FeNiMn₂O₆ (space group R3) by SevenNet-0 (machine-learned potential) (remark: not the ground state) → cell volume V (hexagonal axes) 307.3 Å³, number of formula units Z 3